Calculated properties

LiPr2AgO2Se2 (space group P-4m2, #115); r2SCAN; energy separation between the two highest valence bands: 0.00 eV
K4H2S (space group I41/amd, #141); r²SCAN+rVV10; energy separation between the two highest valence bands: 0.00 eV
PoBr (space group C2/m, #12); r²SCAN+rVV10; energy separation between the two highest valence bands: 0.58 eV
Bi3InSe6 (space group Cmc21, #36); r²SCAN+rVV10; energy separation between the two highest valence bands: 0.00 eV
Sr3BiO3Cl3 (space group Pnma, #62); r2SCAN; energy separation between the two highest valence bands: 0.00 eV
Tl2PbIn2Br6 (space group C2/m, #12); r²SCAN+rVV10; energy separation between the two highest valence bands: 0.27 eV
NaLiMgGe (space group F-43m, #216); r2SCAN; energy separation between the two highest valence bands: 0.00 eV
Ba2HfTiS6 (space group R-3m, #166); r2SCAN; energy separation between the two highest valence bands: 0.09 eV
Cs2KTlCl6 (space group Fm-3m, #225); r²SCAN+rVV10; energy separation between the two highest valence bands: 0.00 eV
K2Zn3SnP4 (space group Cm, #8); r2SCAN; energy separation between the two highest valence bands: 0.05 eV
TiGeF6 (space group Fm-3m, #225); r²SCAN+U; energy separation between the two highest valence bands: 2.49 eV
Fr2PaOCl5 (space group I4mm, #107); r²SCAN+rVV10; energy separation between the two highest valence bands: 0.07 eV
Li3AgS2 (space group Ibam, #72); r2SCAN; energy separation between the two highest valence bands: 0.44 eV
Hg3AsSe4Br (space group P63mc, #186); r²SCAN+rVV10; energy separation between the two highest valence bands: 0.25 eV
Ra2CeO4 (space group Pbam, #55); r2SCAN; energy separation between the two highest valence bands: 0.00 eV
NiSiSe (space group Pca21, #29); r2SCAN; energy separation between the two highest valence bands: 0.38 eV